Computed values

Compound, Space group, Case, Method, Remark, Result
Tl2PbZrSe4, "C2/c, No. 15", electrons in the conduction band, r2SCAN with spin–orbit coupling, "The undoped crystal's own electrons and holes change the coefficient by 10 μV/K or more up to 10¹⁸ per cm³ at 900 K, and the second set's often at heavier doping and lower temperature too. Those values hang on the gap, and on giving electrons and holes the same relaxation time. r2SCAN usually makes a gap too narrow. HSE06 gives these bands a gap of 0.82 eV", thermopower S with 1e+18 carriers/cm³ at 900 K -212 uV/K; thermopower S with 1e+19 carriers/cm³ at 900 K -346 uV/K; thermopower S with 1e+20 carriers/cm³ at 900 K -180 uV/K; thermopower S with 1e+21 carriers/cm³ at 900 K -65 uV/K
SrGa2Ge2O8, P21/c, "Si on Ga's site, site 4e at 0.07 0.69 0.05, in the growth that favours it most", r2SCAN with HSE06 band edges, -, formation energy with the Fermi level at midgap -0.82 eV